Computed values

orthorhombic Fe$_5$Ni$_3$ (Cmmm), (221) slab | DFT (r2SCAN) (remark: on (221), with the saddle 0.01 eV below the gas) | barrier to splitting gaseous H2O in r2SCAN 0.00 eV